Simulation summary

PBEsol+DMFT at 600 K with a fixed double counting, paramagnetic predicts that HfTi2Cr3Ge3 (space group Pnma) has a band gap of the paramagnetic state from DMFT of 0.0 eV, a DMFT mass enhancement 1/Z of 1.9, a γ$_{DMFT}$ per f.u. of 38.8 mJ/(mol K²), an instantaneous local moment (DFT+DMFT) of 2.42 μ_B and a long-time μ$_{loc}$ (DMFT) of 1.2 μ_B.
PBEsol+DMFT at 600 K, paramagnetic predicts that Ti$_6$HCl$_{12}$ (space group #148) (double counting: following, kelvin: 600) has a band gap of the paramagnetic state from DMFT of 0.0 eV, a DMFT mass enhancement 1/Z of 1.4, a γ$_{DMFT}$ per f.u. of 87.1 mJ/(mol K²), a maximum single-axis long-lived local moment of the paramagnetic phase from DMFT of 0.4 μ_B and a max. local √⟨m_z²⟩ (DMFT) of 1.51 μ_B.
PBEsol+DMFT at 600 K, paramagnetic predicts that Fe$_4$ZrN$_5$ (space group #82) (double counting: following, kelvin: 600) has a band gap of the paramagnetic state from DMFT of 0.0 eV, a maximum single-axis long-lived local moment of the paramagnetic phase from DMFT of 4.0 μ_B and a max. local √⟨m_z²⟩ (DMFT) of 4.06 μ_B.
PBEsol+DMFT at 600 K, paramagnetic predicts that Cr$_3$Ti$_3$O$_8$ (space group #166) (double counting: following, kelvin: 600) has a band gap of the paramagnetic state from DMFT of 0.0 eV, a maximum single-axis long-lived local moment of the paramagnetic phase from DMFT of 4.7 μ_B and a max. local √⟨m_z²⟩ (DMFT) of 4.76 μ_B.
PBEsol+DMFT at 600 K with a fixed double counting, paramagnetic gives L12 FeNi$_3$ (double counting: fixed, kelvin: 600) a band gap of the paramagnetic state from DMFT of 0.0 eV, a maximum single-axis long-lived local moment of the paramagnetic phase from DMFT of 2.6 μ_B and a max. local √⟨m_z²⟩ (DMFT) of 2.78 μ_B.
PBEsol+DMFT at 600 K with a fixed double counting, paramagnetic predicts that Ni$_9$H (space group #139) (double counting: fixed, kelvin: 600) has a band gap of the paramagnetic state from DMFT of 0.0 eV, a DMFT mass enhancement 1/Z of 2.2, a γ$_{DMFT}$ per f.u. of 185.4 mJ/(mol K²), a maximum single-axis long-lived local moment of the paramagnetic phase from DMFT of 0.3 μ_B and a max. local √⟨m_z²⟩ (DMFT) of 1.04 μ_B.
PBEsol+DMFT at 600 K, paramagnetic gives AgMnF3 (space group R-3c, No. 167) (double counting: following, kelvin: 600) a band gap of the paramagnetic state from DMFT of 2.6 eV, a maximum single-axis long-lived local moment of the paramagnetic phase from DMFT of 4.9 μ_B and a max. local √⟨m_z²⟩ (DMFT) of 4.92 μ_B.
PBEsol+DMFT at 600 K with a fixed double counting, paramagnetic gives Ca2Mn2NiAs3 (space group P63/mmc) (double counting: fixed, kelvin: 600) a band gap of the paramagnetic state from DMFT of 0.0 eV, a maximum single-axis long-lived local moment of the paramagnetic phase from DMFT of 3.8 μ_B and a max. local √⟨m_z²⟩ (DMFT) of 3.88 μ_B.
Experimentally, VO2 (monoclinic) has a band gap of 0.7 eV (semiconducting phase below 68 C). PBEsol+DMFT at 600 K, paramagnetic predicts that rutile VO$_2$ (space group #136) (double counting: following, kelvin: 600) has a band gap of the paramagnetic state from DMFT of 0.0 eV, a DMFT mass enhancement 1/Z of 2.1, a γ$_{DMFT}$ per f.u. of 21.7 mJ/(mol K²), a maximum single-axis long-lived local moment of the paramagnetic phase from DMFT of 0.7 μ_B and a max. local √⟨m_z²⟩ (DMFT) of 1.57 μ_B.
PBEsol+DMFT at 600 K with a fixed double counting, paramagnetic predicts that freboldite (CoSe) (double counting: fixed, kelvin: 600) has a band gap of the paramagnetic state from DMFT of 0.0 eV, a DMFT mass enhancement 1/Z of 2.8, a γ$_{DMFT}$ per f.u. of 14.9 mJ/(mol K²), a maximum single-axis long-lived local moment of the paramagnetic phase from DMFT of 0.8 μ_B and a max. local √⟨m_z²⟩ (DMFT) of 1.59 μ_B.
PBEsol+DMFT at 600 K, paramagnetic gives VSI (space group #11) (double counting: following, kelvin: 600) a band gap of the paramagnetic state from DMFT of 0.0 eV, a DMFT mass enhancement 1/Z of 4.1, a γ$_{DMFT}$ per f.u. of 49.6 mJ/(mol K²), a maximum single-axis long-lived local moment of the paramagnetic phase from DMFT of 1.9 μ_B and a max. local √⟨m_z²⟩ (DMFT) of 2.38 μ_B.
PBEsol+DMFT at 600 K with a fixed double counting, paramagnetic gives LuCo4As2 (space group P42/mnm) (double counting: fixed, kelvin: 600) a band gap of the paramagnetic state from DMFT of 0.0 eV, a DMFT mass enhancement 1/Z of 1.7, a γ$_{DMFT}$ per f.u. of 43.1 mJ/(mol K²), a maximum single-axis long-lived local moment of the paramagnetic phase from DMFT of 0.4 μ_B and a max. local √⟨m_z²⟩ (DMFT) of 1.49 μ_B.